Computed values

HSE06 gives an aluminum-for-silicon substitution in amorphous O0.4545Si0.3636N0.1818 (mean value for the sites sampled) (remark: this method missed its lab check in oxides; a learned potential made the glass; HSE06 spreads holes too much in silica; only 1 of 6 sites gave a value) an Et − EV, vertical transition -1 → 0 of 0.23 eV and a vertical (Franck–Condon) -1 → 0 transition level below the CBM of 5.47 eV.

HSE06+SOC predicts that electrons in Ca2CrN3 (P-1) has a S (300 K, doping 1e+18 cm⁻³) of -588 μV/K, a S (300 K, doping 1e+19 cm⁻³) of -391 μV/K, a S (300 K, doping 1e+20 cm⁻³) of -205 μV/K and a S (300 K, doping 1e+21 cm⁻³) of -75 μV/K.

r²SCAN gives La4PdSn3 (Pmm2) a total ms (with SOC) of 0.07 μB per formula unit.

r2SCAN+rVV10 predicts that tetragonal tin dioxide (100)/cubic indium antimonide (110) has an interfacial work of separation of 0.94 J/m², a shortest nearest-neighbour distance across the interface of 2.16 angstrom and an interface dipole of 1.44 eV.

GGA-PBEsol gives Nb5RuSiGe (P-4m2) (superlattice with 2/2 periodicity) a compression modulus of 212 GPa.

r2SCAN+rVV10 gives the (211) surface of UFeB4 (Pbam) a WF of 3.7 eV.

r²SCAN predicts that Sc4Rh2CuAg (R-3m) has a 3d-projected local density of states at the Fermi level per eV per scandium atom of 0.64, a 4d-projected local density of states at the Fermi level per eV per rhodium atom of 0.36, a 3d-projected local density of states at the Fermi level per eV per copper atom of 0.12 and a 4d-projected local density of states at the Fermi level per eV per silver atom of 0.082.

r2SCAN+rVV10 gives 1T-CrSe2 an axial strain εa (%) at a volume strain of 1% of 0.19 and a linear strain along c (%) per 1% increase in volume of 0.61.

r2SCAN+SOC predicts that CoPt2 (Pnma) has a magnetocrystalline anisotropy constant of 0.78 MJ/m³, an anisotropy energy E_ani of 0.21 meV per magnetic atom, a μ₀H_a of 2.5 T, a hardness parameter κ of 1.27 and a spin magnetization of 0.78 T.

r2SCAN+rVV10 predicts that anti-Ruddlesden–Popper Ca4As2O has a compression modulus of 64 GPa.

r²SCAN predicts that TaCoIrCu (F-43m) has an antiferromagnetic transition temperature of 167 K, a TMF of 264 K and a magnon bandwidth of 170 meV.

r2SCAN+rVV10 predicts that KLiNb2Se4 (P-3m1) has a formation energy from the elements of -1.2 eV atom⁻¹.

LDA gives CeCr2CSi2 (P4/mmm) a mean density of states in a window of roughly ±0.4 eV centred on EF of 1.345 states/eV per atom.

HSE06 gives Pt7ZnGe2Bi2 (I4/mmm) a calculated band gap in the presence of spin-orbit coupling of 0.00 eV.

r²SCAN predicts that OsIr3 (Pm-3m) has a net spin moment of 0.0 μB per atom.

B3PW91 predicts that Mg2MnCl6 (C2/m) (spins alternating (110) planes) has a net spin moment of 0.0 μB per atom.

r²SCAN predicts that Ta5P3 (Pnma) has an average net Bader charge per Ta atom of 0.97 e and an average net Bader charge per P atom of -1.62 e.

r2SCAN+rVV10 gives Rb2NbSCl5 (I4mm) a conduction-band effective mass parallel to the ab plane of 1.4 m_0.

r²SCAN gives ScMgPdIn (F-43m) a G of 36 GPa and a Young's modulus of elasticity of 95 GPa.

PET-OMat-S (machine-learned potential) predicts that Ga3AlPSb3 (Cm) ((010)-plane biaxial strain: -2%) (remark: without LO-TO splitting) has a top zone-centre optical mode of 395 cm⁻¹.

HSE06 predicts that the AgInGa4Te8(001) surface (C2) (Te termination above Ga, Te and Te, from the bulk band edges) has a surface ionization potential of 5.2 eV.

r²SCAN gives AuGe (P63/mmc) a compression modulus of 100 GPa.

HSE06 predicts that the La2SbTe3(100) surface (P4/nmm) (thickness t = 8.8 Å) has a calculated band-gap energy of 0.6 eV.

r²SCAN predicts that Bi14O16(SeO4)5 (C2) has an electronic contribution to the dielectric constant of 4.87, an ε0 − ε∞ of 29.5, an optical refractive index of 2.21, a Δn of 0.089, a reflectance R (hν < Eg) of 0.142 and an electronic polarizability of 110 Å³ per formula unit.

r²SCAN predicts that ScAuIn (P-62c) has a wavelength at the reflectance minimum of 440 nm and a R at the reflectance dip of 43 %.

r²SCAN predicts that GdRu3B2 (P6/mmm) has a magnetization of 0.96 T and a spin polarisation P(EF) of 18 %.

r2SCAN with HSE06 band edges gives Al on Si's site in Ba2MgSi2O7 (C2/c) (remark: further charges may be stable) a ZPL position for electron capture by a center of charge 0 of 4.39 eV, an E_rel (e⁻ capture at q = 0) of 1.25 eV, a ⟨ħω⟩ (e⁻ capture, initial q = 0) of 57 meV, a lower bound on the Huang–Rhys factor S for electron capture in charge state 0 of 21.9, a classical electron capture barrier for charge state 0 of 1.96 eV and an emission peak energy for radiative electron capture in charge state 0 of 3.14 eV.

HSE03 predicts that Zr3Pt (Pm-3n) has a compression modulus of 139 GPa.

r2SCAN+rVV10 gives the C24H28B2CaN16O2(1-11) surface (P-1) (H (out of CH2) termination above CN (out of C2H2N), H, C2H2N, CH2 (out of C2H2N), H, C2N, H, CH (out of CH2) and HO, from the bulk band edges) a surface ionization potential of 6.6 eV.

r²SCAN predicts that LiAsTeO6 (P-31c) has a volume of 11 A^3/atom.

PET-MAD-S 1.6 (machine-learned potential) gives LiK2BiI6 (R3) a volume of 42 A^3/atom.

r²SCAN gives BaCm2Si3O10 (P21/m) an energy above the hull (EAH) of 14 meV per atom, an E_coh of 6.57 eV atom⁻¹, a ρ_calc of 6.39 g/cm³, a total magnetic moment of 0.00 μB per formula unit and a ΔEf with SOC of -3.307 eV atom⁻¹.